Calculated properties

1. bismuth tellurium iodide (BiTeI) (R-3m, no. 166), temperature: 600, bands: hse06, carriers: electrons, doping: 19: AMSET without the carriers' screening of phonons (r²SCAN's bands fitted to HSE06's, with spin-orbit coupling) electron mobility at 600 K (AMSET) 26 cm2/V·s, AMSET electron mobility along the second-best axis at 600 K 38 cm2/V·s, ratio of POP to total scattering rate for electrons in the pristine crystal at T = 600 K 94 %, Fröhlich scattering rate for electrons in the pristine material at 600 K 173.0 per ps, μe (n = 10¹⁹ cm⁻³, 600 K, AMSET) 24 cm2/V·s, electrical conductivity σ calculated with AMSET for 10¹⁹ cm⁻³ electron doping at 600 K 38 S/cm